| Crystal | Space group | Functional | Result |
|---|---|---|---|
| CuRbO | Cmcm, No. 63 | PET-OMAD, quasi-harmonic to first order (on a structure that the potential relaxed and DFT didn't) | orientationally averaged coefficient of linear thermal expansion α at 300 K from a machine-learned interatomic potential 17.0 10⁻⁶/K; α_a(300 K) from a machine-learned interatomic potential 24.6 10⁻⁶/K; MLIP-predicted axial thermal expansion coefficient α_b at 300 K -11.6 10⁻⁶/K; linear thermal expansion coefficient α_c at 300 K calculated with a machine learning interatomic potential 38.0 10⁻⁶/K |
| Mn2LuB6 | Immm, No. 71 | a learned potential, quasi-harmonic to first order, on a structure that the potential relaxed and DFT didn't | orientationally averaged coefficient of linear thermal expansion α at 300 K from a machine-learned interatomic potential 6.3 10⁻⁶/K; average linear CTE (300–1000 K, MLIP) 8.3 10⁻⁶/K; mean Grüneisen constant at 300 K using a machine-learned force field 1.33; α_V K_T (300 K, ML potential) 4.02 MPa/K; α_a(300 K) from a machine-learned interatomic potential 4.1 10⁻⁶/K; MLIP-predicted axial thermal expansion coefficient α_b at 300 K 11.4 10⁻⁶/K |
| Hf6N | R-3, No. 148 | PET-OMAD, quasi-harmonic to first order (on a structure that the potential relaxed and DFT didn't) | orientationally averaged coefficient of linear thermal expansion α at 300 K from a machine-learned interatomic potential 6.8 10⁻⁶/K; average linear CTE (300–1000 K, MLIP) 7.2 10⁻⁶/K; mean Grüneisen constant at 300 K using a machine-learned force field 1.19; α_a(300 K) from a machine-learned interatomic potential 5.6 10⁻⁶/K; MLIP-predicted axial thermal expansion coefficient α_b at 300 K 5.6 10⁻⁶/K; linear thermal expansion coefficient α_c at 300 K calculated with a machine learning interatomic potential 9.2 10⁻⁶/K |
| Pd3Tl2S2 | R-3m | PET-OMAD, quasi-harmonic to first order (on a structure that the potential relaxed and DFT didn't) | orientationally averaged coefficient of linear thermal expansion α at 300 K from a machine-learned interatomic potential 24.1 10⁻⁶/K; α_a(300 K) from a machine-learned interatomic potential 15.2 10⁻⁶/K; MLIP-predicted axial thermal expansion coefficient α_b at 300 K 15.2 10⁻⁶/K; linear thermal expansion coefficient α_c at 300 K calculated with a machine learning interatomic potential 41.9 10⁻⁶/K |
| Tl2TeSe4 | Pmn21 | a learned potential, quasi-harmonic to first order, on a structure that the potential relaxed and DFT didn't | orientationally averaged coefficient of linear thermal expansion α at 300 K from a machine-learned interatomic potential 26.3 10⁻⁶/K; mean Grüneisen constant at 300 K using a machine-learned force field 1.43; α_V K_T (300 K, ML potential) 2.00 MPa/K; α_a(300 K) from a machine-learned interatomic potential 25.9 10⁻⁶/K; MLIP-predicted axial thermal expansion coefficient α_b at 300 K 37.2 10⁻⁶/K; linear thermal expansion coefficient α_c at 300 K calculated with a machine learning interatomic potential 15.7 10⁻⁶/K |
| Rh2MgGe | Fm-3m, No. 225 | a learned potential, quasi-harmonic to first order, on a structure that the potential relaxed and DFT didn't | orientationally averaged coefficient of linear thermal expansion α at 300 K from a machine-learned interatomic potential 11.1 10⁻⁶/K; average linear CTE (300–1000 K, MLIP) 11.7 10⁻⁶/K; mean Grüneisen constant at 300 K using a machine-learned force field 2.17; α_V K_T (300 K, ML potential) 6.04 MPa/K; α_a(300 K) from a machine-learned interatomic potential 11.1 10⁻⁶/K; MLIP-predicted axial thermal expansion coefficient α_b at 300 K 11.1 10⁻⁶/K |
| BaCu2S2 | P-3m1 | a learned potential, quasi-harmonic to first order, on a structure that the potential relaxed and DFT didn't | orientationally averaged coefficient of linear thermal expansion α at 300 K from a machine-learned interatomic potential 23.8 10⁻⁶/K; mean Grüneisen constant at 300 K using a machine-learned force field 2.43; α_V K_T (300 K, ML potential) 4.73 MPa/K; α_a(300 K) from a machine-learned interatomic potential 31.1 10⁻⁶/K; MLIP-predicted axial thermal expansion coefficient α_b at 300 K 31.1 10⁻⁶/K; linear thermal expansion coefficient α_c at 300 K calculated with a machine learning interatomic potential 9.1 10⁻⁶/K |
| Rh4MgY3 | Im-3m, No. 229 | a learned potential, quasi-harmonic to first order, on a structure that the potential relaxed and DFT didn't | orientationally averaged coefficient of linear thermal expansion α at 300 K from a machine-learned interatomic potential 9.8 10⁻⁶/K; average linear CTE (300–1000 K, MLIP) 10.2 10⁻⁶/K; mean Grüneisen constant at 300 K using a machine-learned force field 1.61; α_V K_T (300 K, ML potential) 3.45 MPa/K; α_a(300 K) from a machine-learned interatomic potential 9.8 10⁻⁶/K; MLIP-predicted axial thermal expansion coefficient α_b at 300 K 9.8 10⁻⁶/K |